Compound, Space group, System, Functional, Remark, Result
Sr-Pd-Pt-Zn compound Sr2PdPt3Zn4, P-4m2, -, DFT-r2SCAN, -, resistivity times mean free path along worst axis 36.9 ×10⁻¹⁶ Ω m²
Ca-Au-In compound Ca3Au3In, Pnma, -, DFT-r2SCAN, -, volume 24.4 Å³/atom
In3P2Sb, Imm2, -, DFT-PBEsol, -, bulk modulus 57 GPa
ErBiW2O9 (erbium bismuth tungsten oxide), Pnma, -, r2SCAN0, 4f levels left out, calculated least direct gap 5.43 eV
Y4Ni3Al, Pmm2, -, DFT-r2SCAN, -, calculated band gap 0.00 eV
YSc4S5 (yttrium scandium sulfide), Immm, -, DFT-r2SCAN, -, daylight through a 10 nm film 77 %; width of hyperbolic range 0.00 eV; mean interband ε2 from 800 to 2500 nm 2.5
Ba-Ag-In compound Ba3Ag4In7, C2/m, -, DFT-r2SCAN, -, plasma frequency 3.08 eV; rms Fermi velocity 4.22 ×10⁵ m/s; resistivity times mean free path 24.8 ×10⁻¹⁶ Ω m²; lowest plasma frequency 2.40 eV; highest plasma frequency 3.45 eV; resistivity times mean free path along best axis 20.7 ×10⁻¹⁶ Ω m²
tristrontium tungstate, C2/m, -, DFT-r2SCAN, -, electron density of states mass 1.2 m_e; effective density of conduction states at 300 K 3.5e+19 per cm³; distance to the next conduction band 0.62 eV; hole mass 3.0 m_e; hole density of states mass 2.9 m_e; effective density of valence states at 300 K 1.2e+20 per cm³
Sc6AsS5, C2/m, -, DFT-r2SCAN, -, energy of formation -2.03 eV/atom
Cu2Au2Sb (copper gold antimonide), P4/mbm, -, DFT-r2SCAN, -, "electrons per atom (filled shells, Cu 3d) 9.8; band centre from the Fermi level (filled shells, Cu 3d) -3.04 eV; electrons per atom (filled shells, Au 5d) 9.7; band centre from the Fermi level (filled shells, Au 5d) -4.82 eV; electrons per atom (filled shells, Sb 5s) 1.8; band centre from the Fermi level (filled shells, Sb 5s) -9.51 eV"
TlCrIrO6 (thallium chromium iridium oxide), P312, -, DFT-r2SCAN, -, site moments (Cr) 1.94 μB; site moments (Ir) -0.87 μB; site moments (O) -0.17 μB
hexagonal InGaO3(0001) with a tetragonal Si3Ge(110) [diamond structure (100)] overlayer, -, -, r2SCAN+rVV10, -, shortest distance across 1.60 Å; interface dipole 0.606 eV
Ga2AlB2As5, R3m, "(11-20) surface, 5.6-Å-thick slab", DFT-r2SCAN, -, calculated band gap 0.00 eV
Zr4CoC2 (zirconium cobalt carbide), Cmcm, -, DFT-r2SCAN, -, elastic constant (C11) 314 GPa; elastic constant (C12) 100 GPa; elastic constant (C13) 81.4 GPa; elastic constant (C22) 286 GPa; elastic constant (C23) 100 GPa; elastic constant (C33) 279 GPa
LuScAl2O6, R3, -, r2SCAN+D3(BJ)-ATM, doubtful, mean electron mass 4.01 m_e
Pt9In2Bi, P4/mmm, -, DFT-r2SCAN, -, colour CIELAB (L*) 84; colour CIELAB (a*) 1; colour CIELAB (b*) 3; colour CIELAB (C*) 3
Mg4STe3, Cm, -2% equibiaxial strain in (001), DFT-PBEsol, without LO-TO splitting, top optical phonon 335 cm-1
amorphous 67.4SiO2–22.1CaO–10.5La2O3 (mol%), -, -, r2SCAN+rVV10, a learned potential made the glass, mean Born charge (Ca) 2.40 e; mean Born charge (La) 3.89 e; mean Born charge (O) -1.85 e; mean Born charge (Si) 3.18 e
CsBaMoF6 (cesium barium molybdenum fluoride), Imma, -, r2SCAN+U, -, electron mass (along a) 0.55 m_e; electron mass (along c) 2.7 m_e; electron mass (along b) 4.1 m_e
Sc2Co17, R-3m, -, r2SCAN+SOC, -, spin magnetisation 1.44 T
P-421c Pd4Se(100) on R-3c GaF3(10-11), -, -, r2SCAN+rVV10, -, shortest distance across 2.13 Å; interface dipole -3.32 eV
Hg2As3Br, C2/c, -, r2SCAN+rVV10, -, calculated band gap 1.17 eV
CoAlGe (cobalt aluminum germanide), P4/nmm, -, DFT-r2SCAN, "metallic, and in good metals electrons carry most of the heat", bulk over shear modulus 1.66; longitudinal sound speed 6.20 km/s; transverse sound speed 3.59 km/s; mean sound speed 3.98 km/s; Debye temperature 491 K; minimum lattice thermal conductivity 1.3 W/(m K)
La4GeBiSe2, P2/m, -, r2SCAN+rVV10, -, mean Bader charge (La) 1.58 e; mean Bader charge (Ge) -1.89 e; mean Bader charge (Bi) -1.57 e; mean Bader charge (Se) -1.43 e